First-principles data

Formula	Space group	Method	Result
Ca$_{2}$HgO$_{3}$	Immm	r2SCAN	unit cell volume (Z = 2) 167.2 Å³
InGaSbAs$_{3}$	P3m1	PBE	cell volume V 171.9 Å³; number of formula units Z 1
K$_{3}$VSnAs$_{4}$	P2$_{1}$	r2SCAN	volume of the conventional unit cell (Z = 2) 571.9 Å³
LaAuZnGe	Amm2	r2SCAN	unit cell volume 346.7 Å³; number of atoms in the cell 16
CuCoS$_{2}$	P2$_{1}$/m	LDA	cell volume V (8 atoms) 121.2 Å³; volume per atom 15.15 Å³
BaPaS3	Pnma	r2SCAN+rVV10	unit-cell volume (20 atoms) 573.0 Å³
rock-salt CsCl	Fm-3m	PET-OMAD-S (machine-learned potential)	unit cell volume (8 atoms) 326.9 Å³
HgZn5S4Te2	R3	HSE06	cell volume (hexagonal axes) 854.6 Å³; number of formula units Z 3
IrAl$_{4}$	C2/m	r2SCAN	cell volume 335.2 Å³; number of formula units Z 4
LaCuGe	P-6m2	mBEEF	volume of the unit cell 65.26 Å³; number of atoms in the cell 3
Sc7Cl12	R-3	r2SCAN	volume of the unit cell (hexagonal axes, Z = 3) 1314 Å³
MgS	R3m	PBE+D3(BJ)	unit cell volume (hexagonal axes, Z = 21) 955.4 Å³